1. Sc2FeZn4Ge2 in I4/mmm, spins ferromagnetic: DFT-r2SCAN calculated Eg 0.00 eV
2. TaSe2, two-dimensional crystal, two layers, parallel, Se over a deeper Se: HSEsol calculated Eg 0.00 eV